Simulation summary

1. LaIr2Zn4 (P42/mnm): DFT (r2SCAN) lightness (L*) 81, CIELAB a* -3, b* value 3, C* (CIELAB color) 4
2. tetragonal PbSn2Si (I-42d, no. 122): DFT (r2SCAN) volume per atom 32.3 Å^3/atom
3. monoclinic PaNaK2Te4 (P2/m, no. 10): r2SCAN+rVV10 K 3p PDOS per atom integrated over occupied states 6.0, normalized first moment of the occupied K 3p projected density of states about the VBM -13.65 eV, Pa 6d PDOS per atom integrated over occupied states 2.8, Pa 5f PDOS per atom integrated over occupied states 1.7, normalized first moment of the occupied Pa 5f projected density of states about the VBM -0.85 eV, Te 5s PDOS per atom integrated over occupied states 1.7
4. monoclinic Mg4SSe2Te (C2, no. 5): PET-OMat-S (machine-learned potential) energy per atom referenced to the I-42m atomic arrangement 5.167 meV/atom
5. tetragonal Al5RhIr4 (P4/m, no. 83): hybrid DFT (HSE06) theoretical VBM–CBM gap 0.00 eV
6. orthorhombic PtRhNiTi (Pmmm, no. 47): DFT (r2SCAN) Ni NQCC (absolute value) 3.95 MHz, highest nuclear quadrupole resonance frequency of nickel 2.23 MHz, principal EFG component Vzz at the Rh site -5.96 ×10²¹ V/m², EFG asymmetry (Rh) 0.65
7. LiZnPO4 (Pna21): DFT (r2SCAN) piezoelectric stress coefficient e33 maximized over crystal orientation 0.18 C m⁻², maximum longitudinal piezoelectric strain coefficient 2.3 pC/N, maximum shear piezoelectric coefficient d 4.2 pC/N, abs(dh) 0.4 pC/N, max. longitudinal piezo voltage constant g 44.8 mV m/N, maximum thickness-mode electromechanical coupling coefficient k_t² 0.6 %
8. monoclinic SrMn3P4O14 (P2_1/c, no. 14), at T = 300 K: r2SCAN+U a-axis lattice thermal conductivity 2.5 W/(m·K), κph ∥ b 2.1 W/(m·K), lattice thermal conductivity κl in the c direction 2.5 W/(m·K)
9. tetragonal ordered Ba3In0.5Al0.5 (I4/mmm, no. 139): DFT (r2SCAN) elastic modulus c11 27.2 GPa, elastic modulus c12 6.2 GPa, elastic modulus c13 7.8 GPa, elastic modulus c33 17.5 GPa, elastic modulus c44 7.9 GPa, elastic modulus c66 9.5 GPa
10. orthorhombic Ni2PtMo (Pmm2, no. 25): revTPSS theoretical VBM–CBM gap 0.00 eV
11. triclinic C8H13NO7 (P-1, no. 2): r2SCAN+rVV10 N 2p PDOS per atom integrated over occupied states 3.9, normalized first moment of the occupied N 2p projected density of states about the VBM -6.90 eV
12. monoclinic PdEuKO3 (C2/m, no. 12), at T = 300 K: DFT (r2SCAN) lattice heat conductivity 3.4 W/(m·K), isotopically pure lattice thermal conductivity 3.4 W/(m·K), lattice thermal conductivity at a grain size of 100 nm 2.4 W/(m·K), phonon thermal diffusivity 1.4 mm²/s, isochoric heat capacity per unit volume 2.34 MJ/(m³ K), heat-capacity-weighted anharmonic linewidth-to-frequency ratio in percent 5.6
13. tetragonal BaMn2P2O8 (I4_1/acd, no. 142): r2SCAN+U Ba 5p PDOS per atom integrated over occupied states 5.9, normalized first moment of the occupied Ba 5p projected density of states about the VBM -11.22 eV, Mn 3d PDOS per atom integrated over occupied states 5.2, normalized first moment of the occupied Mn 3d projected density of states about the VBM -2.28 eV, P 3p PDOS per atom integrated over occupied states 1.0, normalized first moment of the occupied P 3p projected density of states about the VBM -6.02 eV
14. CeYTe6 (Amm2): r2SCAN+rVV10 mean atoms-in-molecules (AIM) basin volume for Ce 21.1 Å³, mean atoms-in-molecules (AIM) basin volume for Y 16.4 Å³, mean atoms-in-molecules (AIM) basin volume for Te 34.6 Å³
15. C4H12O10Sr (P-1): r2SCAN+rVV10 bulk modulus K 31 GPa
16. monoclinic ThCu2Ba2Te5 (C2/m, no. 12): r2SCAN+rVV10 shear modulus G 22 GPa, modulus of elasticity in tension 57 GPa